{"formula": "Ir2BeZn", "sg": "Fm-3m", "xc": "DFT-r2SCAN", "unit cell volume (16 atoms) [Å³]": 197.1}
{"formula": "B2NP", "sg": "P-6m2", "xc": "DFT (LDA)", "unit cell volume [Å³]": 47.00, "number of formula units Z": 1, "volume per atom [Å³]": 11.75}
{"formula": "Sc4AsSb2Bi", "sg": "P2/m, no. 10", "xc": "PET-MAD-S 1.6 (machine-learned potential)", "unit cell volume (Z = 1) [Å³]": 196.7, "volume per atom [Å³]": 24.59}
{"formula": "Sn", "sg": "Cmcm", "xc": "DFT-HSE06", "unit cell volume [Å³]": 909.8, "number of atoms in the cell": 24, "volume per atom [Å³]": 37.91}
{"formula": "GeSc2Te4", "sg": "I-4m2, no. 119", "xc": "DFT (LDA)", "unit cell volume [Å³]": 386.6, "number of atoms in the cell": 14}
{"formula": "MnFePtNi9", "sg": "Amm2, no. 38", "xc": "DFT-PBEsol", "unit cell volume (Z = 2) [Å³]": 265.3}
{"formula": "GdMg2Sn", "sg": "I4/mmm, no. 139", "xc": "DFT-r2SCAN", "unit cell volume (8 atoms) [Å³]": 205.0}
{"formula": "Nb3CrC3", "sg": "R3m, no. 160", "xc": "DFT-PBEsol", "unit cell volume (hexagonal axes) [Å³]": 237.5, "number of atoms in the cell": 21}
{"formula": "CaAl", "sg": "Cmcm", "xc": "PET-MAD-S 1.6 (machine-learned potential)", "unit cell volume (8 atoms) [Å³]": 218.0}
{"formula": "GaBBi2", "sg": "P3m1, no. 156", "xc": "DFT-PBE", "unit cell volume [Å³]": 107.6, "number of formula units Z": 1, "volume per atom [Å³]": 26.90}
{"formula": "Cu2AgAl", "sg": "Fm-3m", "xc": "DFT-r2SCAN", "unit cell volume [Å³]": 218.7, "number of formula units Z": 4}
{"formula": "Mg3S2Te", "sg": "Cm", "xc": "DFT-HSE06", "unit cell volume (24 atoms) [Å³]": 622.2}
{"formula": "L12 Fe3Ge", "xc": "DFT-r2SCAN", "unit cell volume [Å³]": 49.16, "number of formula units Z": 1}
{"formula": "Ir2TlAs2", "sg": "I4/mmm, no. 139", "xc": "DFT-PBEsol", "unit cell volume [Å³]": 207.4, "number of atoms in the cell": 10}
{"formula": "Ag2HgGeTe4", "sg": "I-42m", "xc": "rev-vdW-DF2", "unit cell volume (16 atoms) [Å³]": 538.9}
{"formula": "Fr3(TeO3)At", "sg": "P3, no. 143", "xc": "r²SCANh", "unit cell volume (8 atoms) [Å³]": 328.0}